monoclinic CaAc2ZrO6 [P21/c, monoclinic] by HSE06 → calculated minimum direct energy gap 6.16 eV, calculated energy gap including spin-orbit interaction 6.04 eV, calculated direct band gap with SOC 6.13 eV